Simulation summary

| Crystal | Space group | System | Functional | Result |
|---|---|---|---|---|
| Ba2Sb3 | P21/c | - | r2SCAN+rVV10 | elastic constant (C44) 15.2 GPa; elastic constant (C55) 17.1 GPa; elastic constant (C66) 20.4 GPa; elastic constant (C15) 1.3 GPa; elastic constant (C25) 0.6 GPa; elastic constant (C35) -0.9 GPa |
| Sr2NiPdN | P4/mmm | - | DFT-r2SCAN | resistivity times mean free path along worst axis 104 ×10⁻¹⁶ Ω m² |
| Ca2Cu3O4Br2 | I4/mmm | - | r2SCAN shifted to the HSE06 gap | onset of direct absorption at 1 per μm 3.78 eV; calculated onset above band gap 0.99 eV; onset of direct absorption at 10 per μm 3.79 eV; direct absorption at 589 nm 0.00 per μm; efficiency of an ideal solar cell 0.5 μm thick by direct absorption 0.2 % |
| Hf3Si2 | P4/mbm | Sn substituting for Si, 1 in 12 | r2SCAN+D3(BJ)+SOC | density of states within about 0.4 eV of the Fermi level 0.622 states/eV per atom |